r2SCAN+rVV10 gives rhombohedral ordered SrSe0.75S0.25 in R-3m, #166 an isochoric specific heat at 298 K of 0.311 J/(g K).

r2SCAN meta-GGA gives monoclinic Li3Y2NpSe6 in C2/m, #12 a field gradient Vzz (Y) of 0.59 ×10²¹ V/m² and a field gradient's asymmetry (Y) of 0.10.

r2SCAN meta-GGA gives Y5Zr3N8 in R-3m a bulk modulus of 204 GPa.

HSE06+SOC predicts that CoSb2-type iridium dinitride has a undoped Seebeck coefficient (best conducting, 600 K) of 612 μV/K, a undoped Seebeck coefficient (best conducting, 900 K) of 440 μV/K, a undoped Seebeck coefficient (second, 600 K) of -62 μV/K, a undoped Seebeck coefficient (second, 900 K) of -49 μV/K, a undoped Seebeck coefficient (third, 600 K) of 949 μV/K and a undoped Seebeck coefficient (third, 900 K) of 691 μV/K.

r2SCAN meta-GGA gives Ruddlesden–Popper Ba3Zr2O7 a lattice thermal conductivity in its best direction at 300 K by the Boltzmann equation in r2SCAN of 3.67 W/(m K).

r2SCAN meta-GGA predicts that triclinic Zr6MnFeCo9ZnSn6 in P1, #1 (remark: the magnetic order is undecided) has a net magnetic moment of 0.01 μB per atom.

r2SCAN meta-GGA gives NbMnIr6 in P-6m2 a field gradient Vzz (Nb) of -2.76 ×10²¹ V/m², a field gradient's asymmetry (Nb) of 0.05, a quadrupole coupling size (Nb) of 21.3 MHz, a highest NQR line (Nb) of 3.56 MHz and a field gradient Vzz (Mn) of 0.93 ×10²¹ V/m².

r2SCAN meta-GGA gives MnPd3Cu4 in Immm a largest atomic moment of 4.12 μB, a magnetisation of 0.00 T, a size of the spin polarisation at Fermi level of 0.00 % and a lead of parallel spins over the best other order of -17 meV per magnetic atom.

r2SCAN+rVV10 with HSE06 band edges gives a neodymium-on-mercury substitution in tetragonal ordered Hg0.5Zn0.5Se in I-42d, #122 (optimal growth conditions for forming the defect) a formation energy with Fermi level at valence band top (charge +1) of 0.56 eV and a formation energy with Fermi level at valence band top (charge 0) of 1.56 eV.

r2SCAN meta-GGA predicts that the (0001) surface of CaBe2As2 in P-3m1 (ending in Be over As) has an outer atoms move out from slab middle (Be) of -0.29 Å.

GFN1-xTB (tight binding) gives rhombohedral Ga3BP4 in R3m, #160 (uniaxial strain ε = -2% along [0001]) an energy relative to the unstrained cell of 3.869 meV/atom and a uniaxial stress, positive in tension of -3.101 GPa.

HSE06 hybrid DFT gives orthorhombic Cu2SiS3 in Imm2, #44 ((010) plane strained biaxially by -0.75%) a volume of 17.6 Å³ per atom.

HSE06 hybrid DFT gives fluorite-type plumbic oxide (under 3 GPa) a calculated band gap of 0.00 eV. When PbO2 (β, P42/mnm) at ambient pressure is measured, the optical gap is 1.7 eV.

r2SCAN shifted to the HSE06 gap predicts that spinel Y2MgS4 in Fd-3m has a refractive index at long wavelengths of 2.23, an electronic permittivity of 4.98, a refractive index at 589 nm of 2.34, a Abbe number of 15, an onset of direct absorption at 1 per μm of 3.54 eV and a calculated onset above band gap of 0.76 eV.

r2SCAN meta-GGA predicts that monoclinic ordered Zn0.5Cd0.5Ga2O4 in C2/m, #12 (+1.2% [001]/[010] shear strain) has a lowest optical phonon at the zone centre (negative if imaginary) of 77.84 cm⁻¹, a mean electronic relative permittivity of 4.161 and a long-wavelength refractive index (mean over directions) of 2.040.

a dielectric-dependent hybrid+SOC gives β-AlGaO3/β-(Al0.375Ga0.625)2O3, (010) orientation, at the in-plane lattice constant of β-(Al0.375Ga0.625)2O3 (remark: this method failed a lab check: barrier for holes) a hole barrier from the first layer into the second of -0.029 eV.

r2SCAN meta-GGA predicts that the (021) face of orthorhombic Sc2Co3Si5 in Ibam, #72 has a work function of 4.52 eV.

r2SCAN+rVV10 with HSE06 band edges predicts that Zr (10-10) (P6_3/mmc) deposited on Sc2O3 (100) (Ia-3) (remark: this method failed a lab check: a barrier's change between two metals on one substrate) has an electron barrier of 1.04 eV and a hole barrier of 4.64 eV.

r2SCAN+U+rVV10 gives triclinic MnSeO4·5H2O in P-1, #2 a bulk over shear modulus of 2.35, a longitudinal sound speed of 4.72 km/s, a transverse sound speed of 2.46 km/s, a mean sound speed of 2.75 km/s, a Debye temperature of 392 K and a minimum lattice thermal conductivity of 1.2 W/(m K).

r2SCAN meta-GGA gives tetragonal Ba2Nb5O9 in P4/mmm, #123 (temperature: 600 K) (remark: metallic, and in good metals electrons carry most of the heat; by r2SCAN, their part is 31 W/(m K) at 300 K; the lattice part leaves out scattering by electrons, so may be too high) a lattice thermal conductivity of 4.7 W/(m K), an isotopically pure lattice thermal conductivity of 4.7 W/(m K), a lattice thermal conductivity in 100 nm grains of 3.7 W/(m K), a lattice thermal diffusivity of 1.6 mm²/s, an isochoric heat capacity of 2.92 MJ/(m³ K) and a heat capacity weighted anharmonic linewidth percent of frequency of 2.8.

r2SCAN meta-GGA gives tetragonal LiPaPN in P4/nmm, #129 a mean electron effective mass of 0.80 electron masses.

r2SCAN+SOC gives orthorhombic CuSnAsS4 in Imma, #74 (remark: The undoped crystal's own electrons and holes change the coefficient by 10 μV/K or more up to 10¹⁸ per cm³ at 300 K, up to 10¹⁹ at 600 K and up to 10²⁰ at 900 K, and the second set's often at heavier doping and lower temperature too. Those values, of which some even have their sign reversed, hang on the gap, and on giving electrons and holes the same relaxation time. r2SCAN usually makes a gap too narrow. HSE06 gives these bands a gap of 0.66 eV) a undoped Seebeck coefficient (300 K) of -165 μV/K, a undoped Seebeck coefficient (600 K) of -93 μV/K and a undoped Seebeck coefficient (900 K) of -90 μV/K.

r2SCAN meta-GGA gives tetragonal Hg5Sn3 in P4/mmm, #123 a volume of 25.4 Å³ per atom.

r2SCAN meta-GGA predicts that Ir2SnPb in Amm2 has a calculated band gap of 0.00 eV.